First-principles data

monoclinic Hf₃SnO₈ (space group P2, #3), iron dopant on a hafnium site (FeHf), Wyckoff position 1c at (0.5, 0.5, 0) | hybrid DFT (HSE06) (remark: further charges may be stable) | double acceptor level (-/2-) above E_v: 3.83 eV | double acceptor level (-/2-) below E_c: 1.68 eV | transition level (2-/4-) above E_v: 5.06 eV | transition level (2-/4-) below E_c: 0.45 eV
monoclinic Sc₄W₂Ge₃C₃ (space group C2/c, #15) | DFT (r2SCAN) | calculated energy gap: 0.00 eV
tetragonal TaTe₄ (space group P4/ncc, #130) | r2SCAN+rVV10 (remark: metallic, and in good metals electrons carry most of the heat) | Pugh ratio (K/G): 1.64 | longitudinal wave speed c_L: 3.16 km s⁻¹ | shear-wave speed c_s: 1.83 km s⁻¹ | average speed of sound: 2.03 km s⁻¹ | Debye temperature: 196 K | lower limit of lattice thermal conductivity: 0.40 W/(m K)
a-Si₀.₄₇Hf₀.₃₂Y₀.₂₁O₁.₈₉₅ | r2SCAN+rVV10 (remark: a learned potential made the glass) | density ρ: 5.19 g/cc
delta-NiIn | DFT (r2SCAN) | dimensionless electron–phonon coupling (EPC) strength λ: 0.36 | partial λ of the lowest three phonon branches relative to λ_tot: 81 % | SC transition temperature (Tc): 0.00 K | superconducting Tc from anisotropic theory: 0.43 K | electronic specific heat coefficient γ including electron-phonon enhancement: 2.7 mJ/(K² mol of formula units) | total DOS at the Fermi level (both spins): 0.43 per eV per atom
Ga2Te2BrCl (space group Cm) | r2SCAN+rVV10 shifted to the HSE06 gap | refractive index extrapolated to infinite wavelength: 2.36 | electronic dielectric constant: 5.57 | real part of the complex refractive index at 589 nm: 2.55 | long-wavelength refractive-index anisotropy: 0.245 | optical anisotropy Δn (589 nm): 0.423 | lowest photon energy with direct absorption coefficient α_dir ≥ 1 μm⁻¹: 2.46 eV
monoclinic Y₆GeSb₂Se₃ (space group C2/m, #12), 121Sb Mössbauer spectrum | r2SCAN+rVV10 | isomeric shift of Sb referred to InSb: 1.66 mm/s | Sb quadrupole coupling constant: -0.94 mm/s | V_zz at the Sb nucleus: 2.14 ×10²¹ V/m² | Sb-site field-gradient asymmetry parameter: 0.25
tetragonal Sr₂MgPd₄Si₃ (space group P-4m2, #115) | DFT (r2SCAN) | position of the reflectivity dip: 390 nm | minimum reflectance of the dip: 34 %
β-AlGaO₃–β-Ga₂O₃ heterointerface (substrate: β-Ga₂O₃(010)) | a dielectric-dependent hybrid+SOC | conduction band offset (β-Ga₂O₃ relative to β-AlGaO₃): -1.058 eV | calculated energy gap of β-AlGaO₃: 6.116 eV | calculated energy gap of β-Ga₂O₃: 5.041 eV
orthorhombic Sr₂CuS₃ (space group Immm, #71) | DFT (r2SCAN) | lowest optical phonon frequency at Γ (imaginary shown as negative): 77.94 cm-1
triclinic ZnInGaSeS₃ (space group P1, #1) | DFT (r2SCAN) | mean Bader basin volume V_Bader of Zn: 13.8 Å^3 | mean Bader basin volume V_Bader of In: 19.2 Å^3 | mean Bader basin volume V_Bader of Ga: 13.0 Å^3 | mean Bader basin volume V_Bader of Se: 32.0 Å^3 | mean Bader basin volume V_Bader of S: 29.1 Å^3
orthorhombic ScHf₃Zn₄ (space group Pmmm, #47) | DFT (r2SCAN) | enthalpy of formation: -0.27 eV/atom